ScAlSe3 in Ama2 by DFT-r2SCAN => powder d_eff 7.65 pm/V, maximum SHG coefficient d for parallel pump and harmonic polarizations 13.7 pm/V, nonlinear optical Miller delta δM 0.064 pm/V
monoclinic BiLaO₄ in C2/c, substitutional iron on the bismuth site (Fe_Bi) by r2SCAN with HSE06 band edges (remark: further charges may be stable) => (−/0) defect level above the top of the valence band 2.29 eV, (−/0) defect level below the bottom of the conduction band 0.16 eV, (3−/−) defect level above the top of the valence band 2.33 eV, (3−/−) defect level below the bottom of the conduction band 0.13 eV
Co2Si in Pnma, (210) surface, slab: large by learned potential, on a structure that it relaxed and DFT didn't => E_ads(O) from an ML potential on its own relaxed geometry without DFT relaxation -0.557 eV
trigonal InGeS in P3̄m1 by r2SCAN+rVV10 => shear elastic modulus 23 GPa, elastic modulus 58 GPa
monoclinic Pb₃Si₂Ge in Cm by DFT-HSE06 => D(E) averaged from about 0.4 eV below to about 0.4 eV above EF 0.070 states/eV per atom
tetragonal Rh₅FeTi₄ in P4/mmm by DFT-r2SCAN => 400–700 nm absorption cross section per volume of a sphere in water in the small-particle limit 9.3 μm²/μm³, 700–1350 nm absorption cross section per volume of a sphere in water in the small-particle limit 6.1 μm²/μm³
orthorhombic Mg₂AsN₃ in Cmc2₁ by DFT-PBEsol => Debye temperature ΘD from the average sound velocity 622.5 K
monoclinic LiRbCsSb in P2₁/m by revTPSS => optical absorption threshold at 10 per micron 1.855 eV, reflectivity at 589 nm 36.15 %, refractive index at a wavelength of 589 nm 3.674, k at 589 nm 1.081, refractive index at a wavelength of 193 nm 1.024, k at 193 nm 0.791